First-principles data

compound  space group  theory  remark  result  experiment
Zr$_{15}$GeO$_{32}$  P1, #1  r²SCAN  -  mass per unit volume 5.76 g/cm3; formation energy with respect to competing phases 26 meV per atom; cohesive energy of the solid 7.35 eV atom⁻¹  -
amorphous Ge49Sb7Se22Te22  -  r2SCAN+rVV10  a learned potential made the glass  mass density ρ$_{m}$ 5.227 g/cm3; elastic modulus 32.807 GPa; mean coordination number 3.080; mean bond distance 2.585 Å; energy of formation from the elements 0.001 eV atom⁻¹  -
hexagonal CoMnSi  -  r²SCAN  -  mass per unit volume 6.77 g/cm3  -
aluminium telluride  Cc, #9  r2SCAN+rVV10  -  mass per unit volume 4.54 g/cm3; formation energy with respect to competing phases 7 meV per atom; cohesive energy of the solid 3.50 eV atom⁻¹  Al2Te3 (disordered-vacancy wurtzite type, P63mc): density 4.54 g/cm³; Al2Te3 (phase not stated): cohesive energy 3.36 eV per atom (heats of formation)